First-principles data

* tetragonal FeCo2 [I4/mmm, tetragonal]: r2SCAN principal component of the electric field gradient at the iron site 1.41 ×10²¹ V/m², (Vxx − Vyy)/Vzz at the Fe site 0.00, principal component of the electric field gradient at the cobalt site -0.82 ×10²¹ V/m², (Vxx − Vyy)/Vzz at the Co site 0.00, magnitude of e²qQ/h at the Co site 8.35 MHz, highest pure quadrupole resonance frequency of cobalt 1.79 MHz
* orthorhombic MnAgZn3 [Cmcm, orthorhombic]: r2SCAN principal component of the electric field gradient at the manganese site -3.16 ×10²¹ V/m², (Vxx − Vyy)/Vzz at the Mn site 0.27, magnitude of e²qQ/h at the Mn site 25.2 MHz, highest pure quadrupole resonance frequency of manganese 7.45 MHz, principal component of the electric field gradient at the silver site -3.72 ×10²¹ V/m², (Vxx − Vyy)/Vzz at the Ag site 0.00
* cubic Cs2KScAt6 [Fm-3m, cubic]: r²SCAN+rVV10 principal component of the electric field gradient at the cesium site 0.00 ×10²¹ V/m², principal component of the electric field gradient at the potassium site 0.00 ×10²¹ V/m², principal component of the electric field gradient at the scandium site 0.00 ×10²¹ V/m², principal component of the electric field gradient at the astatine site 37.5 ×10²¹ V/m², (Vxx − Vyy)/Vzz at the At site 0.00
* orthorhombic Ni5Cu2Al [Pbam, orthorhombic]: r2SCAN principal component of the electric field gradient at the copper site -1.31 ×10²¹ V/m², (Vxx − Vyy)/Vzz at the Cu site 0.10, magnitude of e²qQ/h at the Cu site 6.99 MHz, highest pure quadrupole resonance frequency of copper 3.50 MHz, principal component of the electric field gradient at the aluminum site -0.79 ×10²¹ V/m², (Vxx − Vyy)/Vzz at the Al site 0.43
* orthorhombic Cu3MnTe2S2 [Cmm2, orthorhombic]: r2SCAN principal component of the electric field gradient at the sulfur site 1.46 ×10²¹ V/m², (Vxx − Vyy)/Vzz at the S site 0.82, magnitude of e²qQ/h at the S site 2.46 MHz, highest pure quadrupole resonance frequency of sulfur 1.36 MHz
* hexagonal YCuGe [P6_3/mmc, hexagonal]: r2SCAN principal component of the electric field gradient at the germanium site 0.51 ×10²¹ V/m², (Vxx − Vyy)/Vzz at the Ge site 0.00, magnitude of e²qQ/h at the Ge site 2.41 MHz, highest pure quadrupole resonance frequency of germanium 0.402 MHz
* tetragonal Hf2FeB2 [P4/mbm, tetragonal]: r2SCAN principal component of the electric field gradient at the hafnium site -12.5 ×10²¹ V/m², (Vxx − Vyy)/Vzz at the Hf site 0.63, magnitude of e²qQ/h at the Hf site 1020 MHz, highest pure quadrupole resonance frequency of hafnium 210 MHz, principal component of the electric field gradient at the iron site 0.50 ×10²¹ V/m², (Vxx − Vyy)/Vzz at the Fe site 0.21
* monoclinic La3IrBiO [P2_1/m, monoclinic]: r²SCAN+rVV10 principal component of the electric field gradient at the bismuth site 18.8 ×10²¹ V/m², (Vxx − Vyy)/Vzz at the Bi site 0.34, magnitude of e²qQ/h at the Bi site 192 MHz, highest pure quadrupole resonance frequency of bismuth 31.6 MHz, principal component of the electric field gradient at the oxygen site -0.45 ×10²¹ V/m², (Vxx − Vyy)/Vzz at the O site 0.60
* SrAu [Cmcm]: r2SCAN principal component of the electric field gradient at the strontium site 1.33 ×10²¹ V/m², (Vxx − Vyy)/Vzz at the Sr site 0.91, magnitude of e²qQ/h at the Sr site 9.78 MHz, highest pure quadrupole resonance frequency of strontium 1.51 MHz
* trigonal ordered Ba0.5Sr0.5AgIn [P-3m1, trigonal]: r2SCAN principal component of the electric field gradient at the indium site 13.5 ×10²¹ V/m², (Vxx − Vyy)/Vzz at the In site 0.00, magnitude of e²qQ/h at the In site 252 MHz, highest pure quadrupole resonance frequency of indium 42.1 MHz
* tetragonal FeRu4Zn2Ge [P4/mmm, tetragonal]: r2SCAN principal component of the electric field gradient at the germanium site 0.16 ×10²¹ V/m², (Vxx − Vyy)/Vzz at the Ge site 0.76, magnitude of e²qQ/h at the Ge site 0.766 MHz, highest pure quadrupole resonance frequency of germanium 0.121 MHz
* YTiSb [P4/nmm]: r2SCAN principal component of the electric field gradient at the yttrium site -3.00 ×10²¹ V/m², (Vxx − Vyy)/Vzz at the Y site 0.00, principal component of the electric field gradient at the titanium site 0.88 ×10²¹ V/m², (Vxx − Vyy)/Vzz at the Ti site 0.36, magnitude of e²qQ/h at the Ti site 5.23 MHz, highest pure quadrupole resonance frequency of titanium 1.11 MHz
* tetragonal TlAgMgF6 [P4_2nm, tetragonal]: r2SCAN principal component of the electric field gradient at the thallium site 6.46 ×10²¹ V/m², (Vxx − Vyy)/Vzz at the Tl site 0.39, principal component of the electric field gradient at the silver site -3.09 ×10²¹ V/m², (Vxx − Vyy)/Vzz at the Ag site 0.70, principal component of the electric field gradient at the magnesium site 0.37 ×10²¹ V/m², (Vxx − Vyy)/Vzz at the Mg site 0.34
* orthorhombic Na2CeWN4 [Pmn2_1, orthorhombic]: r2SCAN principal component of the electric field gradient at the tungsten site 29.7 ×10²¹ V/m², (Vxx − Vyy)/Vzz at the W site 0.44
* tetragonal Cu2NiSbS4 [I-42m, tetragonal]: r2SCAN principal component of the electric field gradient at the sulfur site 12.8 ×10²¹ V/m², (Vxx − Vyy)/Vzz at the S site 0.14, magnitude of e²qQ/h at the S site 21.4 MHz, highest pure quadrupole resonance frequency of sulfur 10.7 MHz
* tetragonal Ni7GaSb2 [I4/mmm, tetragonal]: r2SCAN principal component of the electric field gradient at the gallium site -1.88 ×10²¹ V/m², (Vxx − Vyy)/Vzz at the Ga site 0.00, magnitude of e²qQ/h at the Ga site 7.76 MHz, highest pure quadrupole resonance frequency of gallium 3.88 MHz, principal component of the electric field gradient at the antimony site -10.8 ×10²¹ V/m², (Vxx − Vyy)/Vzz at the Sb site 0.00